DFT results

When C7H13Cl3HgN2 (Cc) is calculated with r2SCAN+rVV10, the m_e* (DOS) is 2.3 m₀, the effective conduction band density of states (300 K) is 8.9e+19 cm^-3, the spacing of the two lowest CBs is 0.30 eV, the hole mass is 6.8 m₀, the effective hole mass for density of states calculations is 7.2 m₀ and the N_V (300 K) is 4.9e+20 cm^-3.
When SrPbCu2P2 (P-3m1) is calculated with BEEF-vdW, the formation energy per atom is -0.43 eV per atom.
We ran rev-vdW-DF2 on Mo2ReSSe5 (Cm) (at 4 GPa) and found that its volume per atom is 18.5 A^3/atom.
When TiSnO4 (Cmm2) is calculated with DFT (r2SCAN), the shear modulus is 101 GPa and the E is 259 GPa.
When YMgNi10 (Pmmm) is calculated with DFT (r2SCAN), the mean Bader basin volume V_Bader of Y is 13.9 Å^3, the mean Bader basin volume V_Bader of Mg is 6.0 Å^3 and the mean Bader basin volume V_Bader of Ni is 13.4 Å^3.
When Ca3AlTi2Si3O14F (P-1) is calculated with DFT (r2SCAN), the V_zz(F) is 8.96 ×10²¹ V/m² and the η_Q(F) is 0.58.
We ran DFT (r2SCAN) on InGeF5 (Immm) and found that its In 5s orbital occupancy per atom is 0.4, its normalized first moment of the occupied In 5s projected density of states about the VBM is -6.31 eV, its In 5p orbital occupancy per atom is 0.5, its normalized first moment of the occupied In 5p projected density of states about the VBM is -4.54 eV, its Ge 4s orbital occupancy per atom is 1.9 and its normalized first moment of the occupied Ge 4s projected density of states about the VBM is -4.43 eV.
We ran hybrid DFT (HSE06) on Cu3Al14S24 (Cm) and found that its calculated E_gap is 0.23 eV.
When Ti2Ir (I4/mcm) is calculated with AM05 (remark: without LO-TO splitting), the highest phonon wavenumber at q = 0 (without LO–TO splitting) is 275 cm⁻¹.
When La5Ru2In (I4/mcm) is calculated with DFT (r2SCAN), the real part of the dielectric function at 633 nm is -7.1 and the Im(ε) at 633 nm is 26.
We ran r2SCAN+U on FeVF6 (R-3) and found that its depth of the other spin channel's band edge below the valence band maximum is 2.65 eV and its fully spin-polarised energy range at the bottom of the conduction band is 1.89 eV.
We ran DFT (r2SCAN) on La3Zn2Si2 (Immm) and found that its incompressibility K is 65.1 GPa.